Computed values

Formula	Space group	System	experiment	Functional	Remark	Result
Ca2NiPdSn4	Amm2	-	-	DFT (r2SCAN)	metallic, and in good metals electrons carry most of the heat	K/μ 2.24; longitudinal sound velocity 3.94 km/s; S-wave velocity V_S 2.09 km/s; v_m 2.33 km/s; Debye temperature 246 K; κ_min 0.57 W/mK
Ag₂CuLiSe₄Zr	P4̄2m	-	-	LAK	doubtful: it includes the strain energy of another functional's geometry	mixing energy relative to LiAg₃ZrSe₄ and LiCu₃ZrSe₄ in the P4̄3m structure -11.18 meV per atom
Pd₇Ti	P6̄m2	-	-	EAM (force field)	without LO-TO splitting	highest optical phonon frequency at Γ 263 cm⁻¹
AgO₂Pd	P2/m	-	-	r²SCAN with spin–orbit coupling	The undoped crystal's own electrons and holes change the coefficient by 10 μV/K or more up to 10¹⁸ per cm³ at 300 K, up to 10²⁰ at 600 K and up to 10²¹ at 900 K, and the second set's often at heavier doping and lower temperature too. Those values, of which some even have their sign reversed, hang on the gap, and on giving electrons and holes the same relaxation time. r2SCAN usually makes a gap too narrow. HSE06 gives these bands a gap of 1.23 eV	intrinsic carrier concentration at 300 K 5.6e+17 cm⁻³; intrinsic carrier concentration at 600 K 1.9e+19 cm⁻³; intrinsic carrier concentration at 900 K 8e+19 cm⁻³
melt-quenched amorphous In₀.₅Sn₀.₂₈Al₀.₁₆Zn₀.₀₆O₁.₆₁	-	-	-	r²SCAN+rVV10	a learned potential made the glass; this method failed its lab check; its conductivities tend to be low	AF thermal conductivity at 100 K 0.424 W/mK; AF thermal conductivity at 150 K 0.562 W/mK; AF thermal conductivity at 200 K 0.660 W/mK; AF thermal conductivity at 250 K 0.728 W/mK; AF thermal conductivity at 400 K 0.834 W/mK; AF thermal conductivity at 500 K 0.866 W/mK
N₃O₃Y₅	Pmm2	-	-	hybrid DFT (HSE06)	-	computed VBM–CBM gap 3.3 eV
CdSe	R3m	-	CdSe (phase not stated): band gap = 1.74 eV (direct, approximate)	DD-RSH-CAM	-	computed VBM–CBM gap 1.9 eV
Mn₄Ni₁₅Ta	P4/mmm	-	-	DFT (r2SCAN)	-	total magnetic moment per atom 1.1 μ_B/atom
BaClO₂Sb	Cmcm	V(Ba)	-	r²SCAN with HSE06 band edges	further charges may be stable	(2-/-) defect level above the top of the valence band 1.24 eV; (2-/-) defect level below the bottom of the conduction band 2.74 eV
Ba₂O₅Zr₂	P4/mmm	-	-	DFT (r2SCAN)	-	Im ε_inter at ħω = 0.5 eV 18; Im ε_inter at ħω = 0.75 eV 12; Im ε_inter at ħω = 1 eV 7.1; Im ε_inter at ħω = 1.25 eV 4.4; Im ε_inter at ħω = 1.5 eV 3.5; Im ε_inter at ħω = 2 eV 2.2
ZnSeO₃·H₂O	P2₁/c	-	-	r²SCAN+rVV10 and r²SCAN	-	electron–LO-phonon coupling constant α_e 4.97; polaron binding energy for electrons 317 meV; polaron mass for electrons 13 m₀; averaged LO-phonon energy E_LO 60 meV
Ca₂O₇Ta₂	Cmc2₁	-	-	DFT (r2SCAN)	-	density of states effective mass for electrons 0.92 m₀; effective density of states in the conduction band at 300 K 2.2e+19 cm⁻³; ΔE to next CB 0.33 eV; hole mass 3.0 m₀; m*_DOS,h 4.7 m₀; valence-band effective DOS at 300 K 2.6e+20 cm⁻³